| compound | symmetry | functional | formation energy [eV/atom] |
|---|---|---|---|
| IrRhMg$_2$ | Fm-3m | r2SCAN | -0.38 |